HSE predicts that RbSrPdF6 (No. 74) has a calculated smallest direct band-gap energy Eg,dir of 3.33 eV.
r²SCAN+U predicts that Ra2MnNpO6 (No. 225) has a calculated smallest direct band-gap energy Eg,dir of 1.86 eV and a calculated band gap in the presence of spin-orbit coupling of 1.61 eV.
r²SCAN gives Ba3YWAs5 (No. 189) a calculated smallest direct band-gap energy Eg,dir of 0.66 eV.
HSE gives Zn2BeO3 (Cmc21) a calculated smallest direct band-gap energy Eg,dir of 3.97 eV.
HSE gives Lu4(Te4O10)(SO4)4 (No. 2) a calculated smallest direct band-gap energy Eg,dir of 5.18 eV, a calculated band gap in the presence of spin-orbit coupling of 5.14 eV and a calculated direct band gap with SOC of 5.14 eV.
r²SCAN+rVV10 gives Cd2PbSiAs4 (No. 82) a calculated smallest direct band-gap energy Eg,dir of 0.11 eV and a calculated band gap in the presence of spin-orbit coupling of 0.00 eV.
G0W0@r²SCAN predicts that ZrSeS (No. 156) (using the r2SCAN-rVV10 relaxed structure) has a calculated smallest direct band-gap energy Eg,dir of 2.28 eV.
HSE gives K3Tm2ScSe6 (No. 12) (remark: 4f levels left out) a calculated smallest direct band-gap energy Eg,dir of 3.21 eV.
HSE gives C15H15N3O5S (No. 2) a calculated smallest direct band-gap energy Eg,dir of 4.76 eV and a calculated band gap in the presence of spin-orbit coupling of 4.72 eV.
HSE gives CeP5 (P21/m) a calculated smallest direct band-gap energy Eg,dir of 0.66 eV.
r²SCAN gives Ag2AuIrS4 (No. 55) a calculated smallest direct band-gap energy Eg,dir of 0.95 eV.
HSE gives Ge2SiS4 (No. 14) a calculated smallest direct band-gap energy Eg,dir of 3.13 eV and a calculated band gap in the presence of spin-orbit coupling of 3.04 eV.
HSE predicts that Fe3B7O14 (No. 9) has a calculated smallest direct band-gap energy Eg,dir of 2.92 eV.
HSE predicts that SrAm2(PO4)2 (No. 166) has a calculated smallest direct band-gap energy Eg,dir of 2.55 eV.
HSE gives Rb2K2HgAs2 (No. 166) a calculated smallest direct band-gap energy Eg,dir of 1.39 eV, a calculated band gap in the presence of spin-orbit coupling of 1.29 eV and a calculated direct band gap with SOC of 1.30 eV.
HSE gives La4Hf3O12 (No. 2) a calculated smallest direct band-gap energy Eg,dir of 5.38 eV, a calculated band gap in the presence of spin-orbit coupling of 5.26 eV and a calculated direct band gap with SOC of 5.37 eV.
r²SCAN+rVV10 gives Cs2AgU2S6 (C2/m) a calculated smallest direct band-gap energy Eg,dir of 0.15 eV and a calculated band gap in the presence of spin-orbit coupling of 0.00 eV.
r²SCAN predicts that Mg2SnSiP4 (No. 82) has a calculated smallest direct band-gap energy Eg,dir of 1.97 eV.
r²SCAN+U gives Co2CrOsO6 (No. 148) a calculated smallest direct band-gap energy Eg,dir of 1.40 eV.
HSE gives LaWBO6 (No. 4) a calculated smallest direct band-gap energy Eg,dir of 5.79 eV, a calculated band gap in the presence of spin-orbit coupling of 5.43 eV and a calculated direct band gap with SOC of 5.76 eV.
HSE predicts that Ca3PuN4 (No. 13) has a calculated smallest direct band-gap energy Eg,dir of 1.79 eV.
HSE gives C15H18N2O5 (P-1) a calculated smallest direct band-gap energy Eg,dir of 3.41 eV and a calculated band gap in the presence of spin-orbit coupling of 3.35 eV.
HSE gives C7H12Ag3N3O6S (No. 2) a calculated smallest direct band-gap energy Eg,dir of 4.00 eV and a calculated band gap in the presence of spin-orbit coupling of 3.83 eV.
HSEsol predicts that wolframite-type MnMoO4 (No. 13) has a calculated smallest direct band-gap energy Eg,dir of 2.71 eV.